First-principles data

1. LaPt4 (I4/mmm): PET-MAD-S 1.6 (machine-learned potential) cell volume (Z = 2) 191.4 Å³